First-principles data

Crystal & Symmetry & Theory & Result \\
\hline
Pd$_2$Se & Pnma, No. 62 & r²SCAN+rVV10 & unit cell volume 392.6 Å³; number of formula units Z 8; volume per atom 16.36 Å³ \\
Cd$_3$Zn$_4$Te$_7$ & Cm, No. 8 & SevenNet-l3i5 (machine-learned potential) & unit cell volume 906.0 Å³; number of formula units Z 2 \\
HfTi2C3 & Immm & DFT (r2SCAN) & unit cell volume 131.6 Å³; number of formula units Z 2; volume per atom 10.97 Å³ \\
Sc$_3$SN$_2$ & Immm, No. 71 & DFT-PBEsol & unit cell volume (Z = 2) 157.6 Å³; volume per atom 13.14 Å³ \\
CaAu$_4$Al$_8$ & I4/mmm, No. 139 & MACE-MPA-0 (machine-learned potential) & unit cell volume 463.2 Å³; number of formula units Z 2; volume per atom 17.82 Å³ \\
triberyllium dinitride & R$\bar{3}$c, No. 167 & DFT (r2SCAN) & unit cell volume (hexagonal axes) 198.9 Å³; number of formula units Z 6 \\
Ag$_4$Hg$_2$Sn$_2$Se$_7$S & Pm, No. 6 & DFT (r2SCAN) & unit cell volume 443.8 Å³; number of formula units Z 1 \\
Si$_2$CN$_4$ & Aea2, No. 41 & hybrid DFT (HSE06) & unit cell volume (28 atoms) 369.8 Å³ \\